First-principles data

Calculations on pyrite-type SiAs2 (Pa-3) with r2SCAN+rVV10 yield a conventional cell volume (12 atoms) of 220.0 Å³.
Calculations on TaV2Mn (Immm) with HISS yield a conventional cell volume of 108.5 Å³ and a number of formula units Z of 2.
With revPBE, we obtain for SiGe (P63/mmc) a conventional cell volume of 74.86 Å³ and a number of atoms in the cell of 4.
Calculations on V4Mo3Mn (P4/mmm) with DFT-PBEsol yield a conventional cell volume (Z = 1) of 107.7 Å³.
With PET-OMat-S (machine-learned potential), we obtain for Nb6Zn2MgIn3 (I4mm) a conventional cell volume (Z = 2) of 442.9 Å³.
With r2SCAN+rVV10, we obtain for RbCuTeS3 (P213) a conventional cell volume (Z = 4) of 725.0 Å³.
Calculations on Cs2HOCl (P21/m) with DFT-r2SCAN yield a conventional cell volume (10 atoms) of 285.3 Å³.
With DFT-r2SCAN, we obtain for LaFeCoAs2 (I-4m2) a conventional cell volume (Z = 2) of 183.1 Å³ and a volume per atom of 18.31 Å³.